DFT results

LiSc4Se5S [C2/m] / Meep, on r²SCAN / wire-grid extinction ratio at 365 nm: 22.8 dB / wire-grid transmittance at 365 nm: 68 %
Y3RuO6 [R-3] / Meep, on r²SCAN with the gap of HSE06 / wire-grid extinction ratio at 365 nm: 0.2 dB / wire-grid transmittance at 365 nm: 96 %
NbCoSi [Pnma] / Meep, on r²SCAN / wire-grid extinction ratio at 365 nm: 33.1 dB / wire-grid transmittance at 365 nm: 65 %
anti-ThCr2Si2-type Er2BiO2 / Meep, on r²SCAN / wire-grid extinction ratio at 365 nm: 10.0 dB / wire-grid transmittance at 365 nm: 79 %